According to r²SCAN+rVV10, C2Cl4N3P [No. 63] has a unit-cell volume of 759.2 Å³ and a number of formula units Z of 4. At the PBEsol level, fergusonite yttrium tantalate [No. 15] shows a unit-cell volume of 289.9 Å³ and a number of formula units Z of 4. According to r²SCAN, Ag7Cu2 [No. 2] has a unit-cell volume of 144.5 Å³ and a number of formula units Z of 1. According to r²SCAN, Ta [Im-3m] has a unit-cell volume of 36.30 Å³ and a number of atoms in the cell of 2.